Calculations on PbBiVO5 in C2/m with r2SCAN meta-GGA yield a unit cell volume (Z = 4) of 487.4 Å³ and a volume per atom of 15.23 Å³.

With GGA-PBE, we obtain for L10 CuPd a unit cell volume of 27.37 Å³ and a number of atoms in the cell of 2.

Calculations on Al2O3 in Pna21, #33 with GGA-PBEsol yield a cell volume V of 361.7 Å³ and a number of formula units Z of 8.

Calculations on antifluorite K2Te with GGA-PBE yield a unit-cell volume of 557.8 Å³ and a number of atoms in the cell of 12.

Calculations on Cu2HgSiTe4 in Ama2, #40 with DFT-LDA yield a cell volume (Z = 4) of 867.4 Å³.

With LDA+U, we obtain for MgAl2O4 spinel in Fd-3m, #227 a volume of the conventional unit cell of 518.9 Å³, a number of atoms in the cell of 56 and a volume per atom of 9.266 Å³.

With DFT-LDA, we obtain for ZrS2 in P63mc, #186 a unit cell volume (6 atoms) of 128.0 Å³ and a volume per atom of 21.34 Å³.

With DFT-LDA, we obtain for ordered BaZr0.5Ti0.5O3 in P4/mmm, #123 a volume of the unit cell (10 atoms) of 132.7 Å³.

Calculations on W2Ta2S5Se3 in P3m1, #156 with PBE+D3(BJ) yield a unit cell volume of 227.7 Å³, a number of formula units Z of 1 and a volume per atom of 18.98 Å³.

Calculations on PuCd3 in Pm-3m, #221 with HSE06 hybrid DFT (remark: not the ground state; doubtful: the cells may be in different spin or electronic states, so their differences needn't come from the stated change) yield a unit-cell volume of 105.8 Å³ and a number of atoms in the cell of 4.

With GGA-PBEsol, we obtain for Hf2Sb in Fmmm a conventional cell volume of 512.8 Å³, a number of atoms in the cell of 24 and a volume per atom of 21.37 Å³.

With DFT-LDA, we obtain for Ca2MgSO6 in Fm-3m a cell volume (Z = 4) of 377.5 Å³ and a volume per atom of 9.437 Å³.